DFT results

Formula, Space group, System, Theory, "DMFT magnetic-ion character of the band-edge states (lesser of the two edge values, 0 if there is no gap or a broad band defines it) [%]", Electronic heat capacity coefficient by DMFT [mJ/(mol K²)], experiment
ScCoSn, "Pnma, #62", -, r²SCAN+DMFT at 600 K with a fixed double counting, 0.00, 4.83, -
Zr₃Fe₃Ga₂Si, "P-62m, #189", "double counting: fixed, bands: pbesol, kelvin: 600", PBEsol+DMFT at 600 K with a fixed double counting, 0.00, 36, -
YNiAl₅, "P4/mmm, #123", -, r²SCAN+DMFT at 600 K with a fixed double counting, 0.00, 4.2, -
Ti₃Sn, "Pm-3n, #223", "double counting: fixed, bands: pbesol, kelvin: 600", PBEsol+DMFT at 600 K with a fixed double counting, 0.00, 22.0, -
Co₂CuGe₂, "Pmma, #51", -, r²SCAN+DMFT at 600 K with a fixed double counting, 0.00, 10.65, -
Zr₂Ti₂VMn₅Ni₂, "Cm, #8", "double counting: fixed, bands: r2scan, kelvin: 600", r²SCAN+DMFT at 600 K with a fixed double counting, 0.00, 80, -
NiPtSi₂, "P2₁/m, #11", -, PBEsol+DMFT at 600 K with a fixed double counting, 0.00, 3.76, -
V₈MoTc₂, "C2/m, #12", -, r²SCAN+DMFT at 600 K with a fixed double counting, 0.00, 27.7, -
Hf₂CoIn, "Fm-3m, #225", "double counting: fixed, bands: pbesol, kelvin: 600", PBEsol+DMFT at 600 K with a fixed double counting, 0.00, 29.00, -
HfTi₂C₃, "Immm, #71", -, r²SCAN+DMFT at 600 K with a fixed double counting, 0.00, 1.848, -
MgTi₂Ir₃, "P4/mmm, #123", -, r²SCAN+DMFT at 600 K with a fixed double counting, 0.00, 7.08, -
layered perovskite Sr2RuO4, I4/mmm, -, r²SCAN+DMFT at 600 K, 0.00, 18.27, "Sommerfeld coefficient = 38.99 mJ/(mol K²) (K2NiF4-type, specific heat)"